Compound  Symmetry  Functional  Remark  Result
trigonal SnSbTe$_{4}$  P$\bar{3}$m1  r²SCAN+rVV10  only rough, in a semimetal  plasma frequency anisotropy ω$_{p}$,mid/ω$_{p}$,max along the principal axes 1
orthorhombic NaCdBi intermetallic  Pnma  r²SCAN+rVV10  only rough, in a semimetal  plasma frequency anisotropy ω$_{p}$,mid/ω$_{p}$,max along the principal axes 0.87
Ba2Zr2O5  P4/mmm  r2SCAN  -  plasma frequency anisotropy ω$_{p}$,mid/ω$_{p}$,max along the principal axes 0.67; ⟨ε$_{2}$^inter⟩ (λ = 800–2500 nm) 5.9; average C$_{abs}$/V of a small sphere in water (λ = 700–1350 nm) 8.1 μm² per μm³; average C$_{abs}$/V of a small sphere in water (λ = 400–700 nm) 14.3 μm² per μm³
klockmannite CuSe  P63/mmc  r²SCAN+rVV10  -  plasma frequency anisotropy ω$_{p}$,mid/ω$_{p}$,max along the principal axes 1